DFT results

According to r²SCAN + spin-orbit coupling, p-type conduction in chalcopyrite CaGeN2 has a peak thermoelectric power factor per relaxation time at 300 K of 4.8 ×10¹⁰ W/(m K² s), a peak thermoelectric power factor per relaxation time at 600 K of 19 ×10¹⁰ W/(m K² s) and a peak thermoelectric power factor per relaxation time at 900 K of 36 ×10¹⁰ W/(m K² s).
According to r²SCAN + spin-orbit coupling, conduction-band electrons in tantalum arsenide (space group I41md) (remark: The undoped crystal's own electrons and holes change the coefficient by 10 μV/K or more up to 10²⁰ per cm³ at 300 K, up to 10²⁰ at 600 K and up to 10²¹ at 900 K, and the second set's often at heavier doping and lower temperature too. Those values, of which some even have their sign reversed, hang on the overlap, and on giving electrons and holes the same relaxation time. r2SCAN can close a real gap. HSE06 gives these bands no gap) has a peak thermoelectric power factor per relaxation time at 300 K of 42 ×10¹⁰ W/(m K² s), a peak thermoelectric power factor per relaxation time at 600 K of 87 ×10¹⁰ W/(m K² s) and a peak thermoelectric power factor per relaxation time at 900 K of 99 ×10¹⁰ W/(m K² s).
According to HSE06 + spin-orbit coupling, p-type conduction in CaAg2Te2 (space group P-3m1) has a peak thermoelectric power factor per relaxation time at 300 K of 6.0 ×10¹⁰ W/(m K² s), a peak thermoelectric power factor per relaxation time at 600 K of 17 ×10¹⁰ W/(m K² s) and a peak thermoelectric power factor per relaxation time at 900 K of 31 ×10¹⁰ W/(m K² s).
According to r²SCAN + spin-orbit coupling, p-type conduction in strontium hafnate (space group Imma) has a peak thermoelectric power factor per relaxation time at 300 K of 32 ×10¹⁰ W/(m K² s), a peak thermoelectric power factor per relaxation time at 600 K of 58 ×10¹⁰ W/(m K² s) and a peak thermoelectric power factor per relaxation time at 900 K of 68 ×10¹⁰ W/(m K² s).
At the r²SCAN + spin-orbit coupling level, conduction-band electrons in IrSiS (space group P21/c) (remark: The undoped crystal's own electrons and holes change the coefficient by 10 μV/K or more up to 10¹⁸ per cm³ at 900 K, and the second set's often at heavier doping and lower temperature too. Those values hang on the gap, and on giving electrons and holes the same relaxation time. r2SCAN usually makes a gap too narrow. HSE06 gives these bands a gap of 1.75 eV) shows a peak thermoelectric power factor per relaxation time at 300 K of 18 ×10¹⁰ W/(m K² s), a peak thermoelectric power factor per relaxation time at 600 K of 35 ×10¹⁰ W/(m K² s) and a peak thermoelectric power factor per relaxation time at 900 K of 46 ×10¹⁰ W/(m K² s).
At the r²SCAN + spin-orbit coupling level, p-type conduction in CdInAsS (space group R3m) (remark: The undoped crystal's own electrons and holes change the coefficient by 10 μV/K or more up to 10¹⁸ per cm³ at 600 K and up to 10¹⁹ at 900 K, and the second set's often at heavier doping and lower temperature too. Those values, of which some even have their sign reversed, hang on the gap, and on giving electrons and holes the same relaxation time. r2SCAN usually makes a gap too narrow. HSE06 gives these bands a gap of 0.80 eV) shows a peak thermoelectric power factor per relaxation time at 300 K of 4.7 ×10¹⁰ W/(m K² s), a peak thermoelectric power factor per relaxation time at 600 K of 17 ×10¹⁰ W/(m K² s) and a peak thermoelectric power factor per relaxation time at 900 K of 32 ×10¹⁰ W/(m K² s).
At the r²SCAN + spin-orbit coupling level, conduction-band electrons in lanthanum diselenide (space group P21/c) (remark: The undoped crystal's own electrons and holes change the coefficient by 10 μV/K or more up to 10¹⁸ per cm³ at 600 K and up to 10¹⁹ at 900 K, and the second set's often at heavier doping and lower temperature too. Those values, of which some even have their sign reversed, hang on the gap, and on giving electrons and holes the same relaxation time. r2SCAN usually makes a gap too narrow. HSE06 gives these bands a gap of 0.66 eV) shows a peak thermoelectric power factor per relaxation time at 300 K of 2.9 ×10¹⁰ W/(m K² s), a peak thermoelectric power factor per relaxation time at 600 K of 8.0 ×10¹⁰ W/(m K² s) and a peak thermoelectric power factor per relaxation time at 900 K of 13 ×10¹⁰ W/(m K² s).
At the HSE06 + spin-orbit coupling level, conduction-band electrons in InAsS4 (space group I-4) shows a peak thermoelectric power factor per relaxation time at 300 K of 3.6 ×10¹⁰ W/(m K² s), a peak thermoelectric power factor per relaxation time at 600 K of 10 ×10¹⁰ W/(m K² s) and a peak thermoelectric power factor per relaxation time at 900 K of 20 ×10¹⁰ W/(m K² s).